DFT results

DFT (PBEsol) gives Al3Sr2Ge (space group R-3m, no. 166) (on the lattice of Sr2Al3Sn) a phonon-limited basal-plane resistivity at room temperature of 33.17 μΩ cm, a phonon-limited electrical resistivity ρc at room temperature of 34.47 μΩ cm, an electron-phonon coupling constant λ of 0.657 and an average distance an electron travels between collisions at room temperature of 5.192 nm.